First-principles data

C<sub>11</sub>H<sub>15</sub>NO<sub>5</sub> (P-1, no. 2) by r2SCAN+rVV10 → electrons per atom (filled shells, N 2p) 3.2, band centre from the valence band top (filled shells, N 2p) -6.33 eV
CuPAsN (I212121) by PET-OMat-S (machine-learned potential) (remark: without LO-TO splitting) → highest zone-center phonon frequency 878 cm⁻¹